With r²SCAN, we obtain for MgZr2Ir3 (P4/mmm, no. 123) a zirconium 4d density of states at the Fermi energy per eV per zirconium atom of 0.61 and an iridium 5d density of states at the Fermi energy per eV per iridium atom of 0.43.

Calculations on AcZn2PN4 (I-42m) (+2.25% biaxial strain in the (100) plane) with r²SCAN yield a c-axis length of 7.252 angstrom, a mass per unit volume of 7.220 g/cm³, a mean NN distance of 1.885 angstrom, a minimum first-shell distance around Ac of 2.585 angstrom, a longest center-to-vertex distance in the Ac coordination polyhedron of 2.585 angstrom and a perpendicular strain ε⊥ along the (100) normal of -1.994 %.

With r2SCAN+rVV10, we obtain for La5RhSe4 (I4/mmm, no. 139) a ρλ figure of merit along the worst transport axis of 40.7 ×10⁻¹⁶ Ω m².

With SevenNet-l3i5 (machine-learned potential), we obtain for Cs2POF5 (I4mm, no. 107) a lowest zone-center optical phonon frequency (negative if imaginary) of 52.77 1/cm.

With r²SCAN, we obtain for YVO4 (I41/amd, no. 141) (at 600 K) a κ_lat (a axis) of 4.0 W/(m·K), a κ_lat (b axis) of 4.0 W/(m·K) and a c-axis lattice thermal conductivity of 5.7 W/(m·K).

Calculations on chalcopyrite AgGaSe2 with r2SCAN+rVV10 and r2SCAN yield an electron polaron coupling constant α of 0.250, an electron-polaron binding energy Eb of 6.4 meV, an electron-polaron mass m_pol of 0.10 m₀, a Fröhlich polaron coupling constant for holes of 0.514, a hole polaron binding energy of 13 meV and a mean LO phonon frequency ωLO of 25 meV.

Calculations on In6AlSb7 (R3m, no. 160) with PBEsol yield a G_Hill of 21.37 GPa, a VRH Young's modulus of 55.16 GPa, an elastic stiffness coefficient c11 of 76.21 GPa, an elastic stiffness coefficient c12 of 30.01 GPa, an elastic stiffness coefficient c13 of 25.32 GPa and an elastic stiffness coefficient c33 of 81.38 GPa.

With Stillinger-Weber (force field), we obtain for the (11-20) face of ordered Cd0.6Hg0.4Se (R3m, no. 160) (8.6 Å film) a surface formation energy of 0.68 J m⁻².